{"formula": "Tl2NiCrF6", "sg": "I4/mmm", "xc": "r2SCAN+U", "Cr–F nearest-neighbor distance [Å]": 1.98, "Ni–F nearest-neighbor distance [Å]": 2.03, "Tl–F nearest-neighbor distance [Å]": 2.92}
{"formula": "HfPdZn11", "sg": "C2/m", "xc": "r²SCAN", "Zn–Zn nearest-neighbor distance [Å]": 2.52, "Pd–Zn nearest-neighbor distance [Å]": 2.53, "Hf–Zn nearest-neighbor distance [Å]": 3.03}